[r²SCAN+rVV10 with HSE06 band edges] Fm-3m Na2O(111) on Pnma SrGd2O4(001) (remark: 4f levels left out): valence-band edge of Na₂O above that of SrGd₂O₄ = 0.334 eV, conduction-band edge of Na₂O above that of SrGd₂O₄ = -1.16 eV